Computed values

Compound; Space group; System; Theory; Remark; Result
sodium cadmium tin bromide (Na₂CdSnBr₆); No. 146; -; DFT-HSE06; -; "theoretical minimum vertical gap between the valence and conduction bands 3.39 eV; theoretical band gap with SOC 3.02 eV; theoretical minimum direct band gap with spin-orbit coupling 3.35 eV"
intermetallic Hf₂Pd₄Au₃; No. 12; -; DFT-r2SCAN; -; "average Bader volume of Hf 12.5 Å3; average Bader volume of Pd 16.8 Å3; average Bader volume of Au 19.0 Å3"
ErMgNi; P-62m; interstitial H; DFT-r2SCAN; 4f moments left out; "interstitial hydrogen binding energy 0.74 eV; volume occupied by a single inserted H atom 2.2 Å3; H-induced change in net cell magnetic moment (one atom added) 0.00 Bohr magnetons"
C₂₈H₂₈Br₂Cd₂N₄O₁₀(101) surface; No. 2; half a layer of H termination above H, O, H, half a layer of H and 2 H; r2SCAN+rVV10; -; "energy per unit area to cleave the crystal 20.0 meV Å⁻²; mean tensile surface stress (τ_11 + τ_22)/2 0.2 N/m"
Li₂InAlSeS₃; No. 1; biaxially strained by -1.6% in the (001) plane; DFT-HSE06; -; "d_max from Li to its first coordination shell 2.535 Å; out-of-plane strain normal to (001) 1.885 %"
(NH₄)₂TiP₄O₁₃; No. 2; -; r2SCAN+SOC; -; "SOC-induced valence-band spin splitting 0.00 meV; valence-band spin-splitting coefficient α 0.00 eV Å; spin splitting of the conduction band 0.00 meV; spin-splitting parameter α of the conduction band 0.00 eV Å"
BaNiFe10TcO19; P63mc; -; DFT-r2SCAN; -; magnetization M 0.59 μB/atom
Mg₂Ni₅B₂As; No. 127; -; DFT-r2SCAN; -; "unscreened Drude plasma energy 3.69 eV; smallest eigenvalue of the unscreened plasma frequency tensor 3.19 eV; lowest plasmon energy 14.95 eV; plasmonic quality factor −ε_1/ε_2 at 633 nm 0.08; solar absorptance α_s (opaque) 40 %; luminous transmittance of a 10 nm thick film 27 %"
AuPd3; Pmm2; -; SCAN+rVV10; -; "density of electronic states g(E) within roughly 0.2 eV on either side of the Fermi level 1.625 states/eV per atom; mean Fermi velocity ⟨v_F⟩ 2.235 10⁵ m/s"
C2/m TaSb₂(201̄)/Fm3̄m TiC(100) stack; -; -; r2SCAN+rVV10; -; "work of interfacial separation 1.42 J/m²; shortest interatomic distance across the interface 2.19 Å; work function of TaSb₂ minus that of TiC 0.278 eV"
terbium gallium oxide (Tb₃GaO₆); No. 36; -; DFT-r2SCAN; -; static ε_r 13.4
MgFeP₄O₁₂; No. 15; -; r2SCAN+U; -; "Pugh's ratio B/G 1.62; longitudinal speed of sound 6.43 km s⁻¹; transverse speed of sound 3.74 km s⁻¹; average elastic wave velocity v_m 4.15 km s⁻¹; Debye temperature (Θ_D) 540 K; κ_min 1.5 W m-1 K-1"